First-principles data

1. Al2 Mg1 Te4 (space group #166): the study of doping limits (r2SCAN+rVV10, against HSE06's band edges) n-type doping limit (E_CBM − E_F) 0.598 eV, p-type dopability limit above the valence band edge 0.29 eV